Computed values

* PbSn2S3 (P-3m1): PBEsol unit cell volume (6 atoms) 146.1 Å³, volume per atom 24.35 Å³
* Ca3W2As6 (I4/mmm): PET-OMat-S (machine-learned potential) volume of the unit cell (22 atoms) 547.5 Å³
* tetragonal Ce4US5 (I4/m): r2SCAN unit cell volume (Z = 2) 479.6 Å³
* orthorhombic AlO (Immm): MACE-MPA-0 (machine-learned potential) unit-cell volume (8 atoms) 100.4 Å³
* rhombohedral Cs3Sc2Cl9 (R-3c): r2SCAN+rVV10 cell volume V (hexagonal axes, 84 atoms) 2452 Å³
* Na2MgSi5O12 (C2): r2SCAN cell volume 402.8 Å³, number of atoms in the cell 40, volume per atom 10.07 Å³
* orthorhombic BaO2 (Immm): optB88-vdW cell volume 113.8 Å³, number of formula units Z 2
* rhombohedral BiSbS3 (R3m): LDA unit cell volume (hexagonal axes, 15 atoms) 330.9 Å³, volume per atom 22.06 Å³
* cubic MgPtAl (F-43m): r2SCAN cell volume (Z = 4) 221.5 Å³
* orthorhombic W9O25Cl4 (Amm2): r2SCAN cell volume 1218 Å³, number of formula units Z 2
* orthorhombic In2TeS (Fmmm): PBEsol cell volume 897.2 Å³, number of formula units Z 8, volume per atom 28.04 Å³
* monoclinic Al5N2As3 (Cm): PBEsol volume of the conventional unit cell 334.1 Å³, number of formula units Z 2
* C5H10N2O7P2 (P-1): r2SCAN+rVV10 cell volume V (52 atoms) 462.3 Å³
* cubic LaPb3 (Pm-3m): PBE unit cell volume 126.6 Å³, number of atoms in the cell 4
* monoclinic Hf2ZrMoSe8 (C2/m): r2SCAN+rVV10 (remark: not the ground state) unit cell volume 585.2 Å³, number of formula units Z 2
* tetragonal ordered K0.5Rb0.5Cl2F (P4/mmm): PET-MAD-S 1.6+D3(BJ) (machine-learned potential) volume of the unit cell (8 atoms) 201.8 Å³, volume per atom 25.23 Å³
* tetragonal AgNi2VS4 (P-42m): PBEsol volume of the unit cell (Z = 1) 157.1 Å³, volume per atom 19.64 Å³
* monoclinic Pr3Si2S8Br (C2/c): r2SCAN cell volume V 1343 Å³, number of formula units Z 4
* Ba3SnN (Pnma): r2SCAN+rVV10 conventional cell volume 668.6 Å³, number of formula units Z 4
* orthorhombic Cr2SnTeO8 (Cmmm): r2SCAN+U volume of the conventional unit cell (Z = 2) 260.6 Å³
* alpha-PbCl2: PET-MAD-S 1.6 (machine-learned potential) unit cell volume 329.0 Å³, number of atoms in the cell 12
* AgNpBr5 (C2/c): r2SCAN+rVV10 cell volume (Z = 4) 926.2 Å³
* 211 MAX phase V2AlC: PET-MAD-S 1.6 (machine-learned potential) cell volume V 94.72 Å³, number of formula units Z 2, volume per atom 11.84 Å³
* monoclinic CuCr2S4 (P2/m): MACE-MPA-0 (machine-learned potential) unit cell volume 119.0 Å³, number of formula units Z 1
* SrAu2Se2 (C2/c): PET-OMat-S (machine-learned potential) (remark: doubtful) cell volume 537.0 Å³, number of atoms in the cell 20
* tetragonal MgScPt6 (P4/mmm): HSE06 conventional cell volume (8 atoms) 122.7 Å³
* Nowotny–Juza LiZnN: PET-OMat-S (machine-learned potential) conventional cell volume 119.5 Å³, number of formula units Z 4
* trigonal Mg2Ga2S5 (P-3m1): LDA unit cell volume 174.8 Å³, number of atoms in the cell 9
* tetragonal KCd2Sb2 (P4/nmm): r2SCAN+rVV10 unit cell volume 297.9 Å³, number of formula units Z 2
* rhombohedral Mg2PI (R3m): PBE+D3(BJ) conventional cell volume (hexagonal axes) 348.5 Å³, number of atoms in the cell 12
* AgPt7Ge2 (Cm): r2SCAN conventional cell volume (20 atoms) 326.4 Å³
* CaSi2B2O8 (P-1): r2SCAN unit cell volume (Z = 2) 216.8 Å³, volume per atom 8.340 Å³